DFT results

| formula | symmetry | theory | lowest optical phonon at the zone centre (negative if imaginary) [cm⁻¹] | mean electronic relative permittivity | long-wavelength refractive index (mean over directions) |
|---|---|---|---|---|---|
| LiCa2PSe | No. 123 | r²SCAN | -84.24 | 5.996 | 2.449 |